Calculated properties

According to DFT-r2SCAN, CsRe3O6F10 (P-1) has a nearest-neighbour Re–O distance of 1.67 Å, a nearest-neighbour Re–F distance of 1.85 Å and a nearest-neighbour Cs–F distance of 3.11 Å.